Simulation summary

NbRuNiAl (space group I-4m2), at p = 8 GPa by MVS => density of states within about 0.2 eV of the Fermi level 0.630 states/eV per atom, mean Fermi velocity 2.450 10⁵ m/s
HfTi2Au (space group P4/mmm) by MS-B86bl => density of states within about 0.2 eV of the Fermi level 0.962 states/eV per atom, mean Fermi velocity 2.282 10⁵ m/s
TaNi (space group P4/mmm), keeping the TaPd lattice by r²SCAN => density of states within about 0.2 eV of the Fermi level 0.858 states/eV per atom, mean Fermi velocity 4.557 10⁵ m/s, spin polarisation near the Fermi level -1.95 %, largest spin moment on one atom 0.322 μB, Drude plasma energy (mean over directions) 5.940 eV, Drude plasma energy (in the basal plane) 6.178 eV
TiPdAu (space group I4mm), uniaxial [110] strain of -2% by DFT-LDA => density of states within about 0.2 eV of the Fermi level 0.538 states/eV per atom, mean Fermi velocity 3.584 10⁵ m/s, energy relative to the unstrained cell 5.555 meV/atom, uniaxial stress, positive in tension -5.806 GPa
Hf2V3Cu (space group R-3m) by GAM => density of states within about 0.2 eV of the Fermi level 1.171 states/eV per atom
LaAgGa2 (space group R-3m) by HSE => density of states within about 0.2 eV of the Fermi level 0.378 states/eV per atom, mean Fermi velocity 6.855 10⁵ m/s, shear modulus (Hill average) 37.36 GPa, Young's modulus (Hill average) 94.98 GPa, elastic constant C11 136.6 GPa, elastic constant C12 48.47 GPa
Mg4Pt2Ag (space group R-3m), -2.4% biaxial strain in (0001), no Poisson relaxation by GGA-PBEsol => density of states within about 0.2 eV of the Fermi level 0.356 states/eV per atom, energy relative to the unstrained cell 15.56 meV/atom, mean in-plane stress, positive in tension -5.878 GPa
φ-AgIn2 (space group I4/mcm) by vdW-DF-cx => density of states within about 0.2 eV of the Fermi level 0.395 states/eV per atom
Co2Pt3Ni2 (space group Cm) by vdW-DF-C09 => density of states within about 0.2 eV of the Fermi level 1.271 states/eV per atom, spin polarisation near the Fermi level -57.63 %, largest spin moment on one atom 1.836 μB
CaCuAl, film, in (100) orientation,, thickness t ≈ 14 Å (ordered-cell indices) by DFT-LDA => density of states within about 0.2 eV of the Fermi level 0.467 states/eV per atom
MnGa2Sn6 (space group P-62m) by HSE12 (remark: not the ground state) => density of states within about 0.2 eV of the Fermi level 0.406 states/eV per atom, largest spin moment on one atom 4.473 μB
Zr2Cu2GeSiSb2 (space group P-4m2) by r²SCAN+D3(BJ) => density of states within about 0.2 eV of the Fermi level 0.186 states/eV per atom
Ba2Ag (space group I4/mmm) by DFT-LDA => density of states within about 0.2 eV of the Fermi level 1.060 states/eV per atom, mean Fermi velocity 3.639 10⁵ m/s
NiAu3 (space group P4/mmm) by WC => density of states within about 0.2 eV of the Fermi level 0.559 states/eV per atom, mean Fermi velocity 5.282 10⁵ m/s
ReCoGe (space group P63/mmc) by HSE => density of states within about 0.2 eV of the Fermi level 0.949 states/eV per atom
YRu2P2 (space group I4/mmm) by DFT-LDA => density of states within about 0.2 eV of the Fermi level 0.389 states/eV per atom